Calculated properties

wurtzite ZnTe (#186) was studied in PBE, where its unit cell volume equals 117.5 Å³ and its number of formula units Z equals 2.

Within r2SCAN+rVV10, Ge<sub>2</sub>SiSe<sub>6</sub> (#15) is found to have a unit cell volume (36 atoms) of 959.8 Å³.

RaI<sub>4</sub> (#2) was studied in r2SCAN, where its unit cell volume (Z = 2) equals 461.5 Å³ and its volume per atom equals 46.15 Å³.

Ba<sub>2</sub>Au<sub>4</sub>ZnGa<sub>3</sub> (#115) was studied in r2SCAN, where its unit cell volume (10 atoms) equals 227.7 Å³.

Within PET-OMat-S+D3(BJ) (machine-learned potential), CsRbSn<sub>2</sub>I<sub>6</sub> (#123) is found to have a unit cell volume of 473.9 Å³, a number of formula units Z of 1 and a volume per atom of 47.39 Å³.

Pd<sub>2</sub>CuZn<sub>2</sub>Ga (#26) was studied in r2SCAN, where its unit cell volume (12 atoms) equals 164.4 Å³ and its volume per atom equals 13.70 Å³.

In<sub>6</sub>Sb<sub>3</sub>Te<sub>2</sub>Se (#12) was studied in GAM, where its unit cell volume (Z = 2) equals 769.2 Å³.

Co<sub>3</sub>IrGeSi<sub>3</sub> (#146) was studied in PET-OMat-S (machine-learned potential), where its unit cell volume (hexagonal axes) equals 288.1 Å³ and its number of atoms in the cell equals 24.

Within rVV10, Se (#148) is found to have a unit cell volume (hexagonal axes) of 497.5 Å³ and a number of atoms in the cell of 18.

Ag was studied in PBEsol, where its unit cell volume equals 66.66 Å³, its number of atoms in the cell equals 4 and its volume per atom equals 16.67 Å³.

NaLi2LaBi2 (P-3m1) was studied in rSCAN, where its unit cell volume equals 157.1 Å³, its number of atoms in the cell equals 6 and its volume per atom equals 26.18 Å³.

ErCuNiSi<sub>2</sub> (#119) was studied in PBE, where its unit cell volume equals 154.0 Å³ and its number of atoms in the cell equals 10.